PBEsol+U+V run on YCoO3 in Pnma, element: Co finished: mean U by linear response = 8.56 eV, mean V to the ligands by linear response = 1.18 eV, d share of the valence-band top by PBEsol+U+V = 8 %